Simulation summary

We ran DFT-PBEsol on Cs3CuCoO5 in C2/m, #12 and found that its theoretical minimum vertical gap between the valence and conduction bands is 1.20 eV.
We ran DFT-HSE06 on RaPbBr4 in R-3m, #166 and found that its theoretical minimum vertical gap between the valence and conduction bands is 4.71 eV.